HSEsol predicts that AlIn3P4 (#121) has a volume of the conventional unit cell of 379.0 Å³ and a number of formula units Z of 2.

DFT (r2SCAN) gives GaTaNb4O12 (Cmmm) a volume of the conventional unit cell (Z = 2) of 415.1 Å³ and a volume per atom of 11.53 Å³.

MACE-MPA-0 (machine-learned potential) gives Pb4CdSe5 (#139) a volume of the conventional unit cell (Z = 2) of 580.8 Å³ and a volume per atom of 29.04 Å³.

BLYP predicts that potassium metaborate (KBO2) (#167) has a volume of the conventional unit cell (hexagonal axes) of 1117 Å³ and a number of formula units Z of 18.

r2SCAN+rVV10 gives sodium lanthanum oxide (NaLaO2) (#166) a volume of the conventional unit cell (hexagonal axes, 12 atoms) of 190.2 Å³.

hybrid DFT (HSE06) predicts that Li3SbSe3S (#8) has a volume of the conventional unit cell of 390.4 Å³ and a number of atoms in the cell of 16.

DFT-PBEsol predicts that Ge2BiSb3S8 (#21) has a volume of the conventional unit cell of 640.3 Å³, a number of atoms in the cell of 28 and a volume per atom of 22.87 Å³.

DFT (r2SCAN) gives MoEuO4Br (#12) a volume of the conventional unit cell of 530.6 Å³, a number of atoms in the cell of 28 and a volume per atom of 18.95 Å³.

DFT-PBE predicts that Hf3NbN4 (Pm-3m) has a volume of the conventional unit cell of 91.55 Å³ and a number of formula units Z of 1.

r2SCAN+rVV10 gives ReOF3 (P42/mnm) a volume of the conventional unit cell of 245.4 Å³ and a number of formula units Z of 4.

PET-MAD-S 1.6 (machine-learned potential) predicts that GaZn2Sc3 (#164) has a volume of the conventional unit cell (Z = 1) of 111.3 Å³ and a volume per atom of 18.55 Å³.

DFT (r2SCAN) gives Bi2Ni9Se2S6 (Pmmm) a volume of the conventional unit cell (19 atoms) of 294.7 Å³ and a volume per atom of 15.51 Å³.

r2SCAN+rVV10 predicts that NpKBr6 (#12) has a volume of the conventional unit cell of 575.2 Å³, a number of atoms in the cell of 16 and a volume per atom of 35.95 Å³.

r2SCAN+SOC gives AlInGaZr (#47) a volume of the conventional unit cell (Z = 1) of 75.70 Å³.

DFT (r2SCAN) gives Sr5C2Te (#187) a volume of the conventional unit cell (8 atoms) of 335.4 Å³.

hybrid DFT (HSE06) predicts that double half-Heusler InNi2Ti2Sb has a volume of the conventional unit cell of 407.1 Å³ and a number of atoms in the cell of 24.

PET-MAD-S 1.6 (machine-learned potential) gives rutile-type silica a volume of the conventional unit cell (Z = 2) of 46.75 Å³.

PET-OMat-S (machine-learned potential) gives InAl5P4As2 (#8) a volume of the conventional unit cell of 541.5 Å³ and a number of atoms in the cell of 24.

PET-OMat-S (machine-learned potential) predicts that AgTaP2 (R-3m) has a volume of the conventional unit cell (hexagonal axes, 12 atoms) of 207.3 Å³.

DFT (r2SCAN) predicts that BiAu2Pd5 (#139) has a volume of the conventional unit cell of 266.2 Å³ and a number of atoms in the cell of 16.

r2SCAN+rVV10 predicts that otavite (cadmium carbonate) (#167) has a volume of the conventional unit cell (hexagonal axes) of 339.9 Å³ and a number of atoms in the cell of 30.

DFT (r2SCAN) predicts that La2RuP (Amm2) has a volume of the conventional unit cell (8 atoms) of 192.3 Å³.

DFT-PBEsol predicts that MgAgSc2 (#63) has a volume of the conventional unit cell (Z = 4) of 331.4 Å³.

r2SCAN+D3(BJ) predicts that Si3GeO8 (I-42m) has a volume of the conventional unit cell of 255.9 Å³ and a number of formula units Z of 2.